First-principles data

NbVO5 in Ama2, +2.4% biaxial strain parallel to (001) | DD-PBE0 | calculated band gap: 4.56 eV